Simulation summary

We ran TASK on NaHf2Cl6 in P-31m, no. 162 and found that its density of states within about 0.2 eV of the Fermi level is 0.857 states/eV per atom.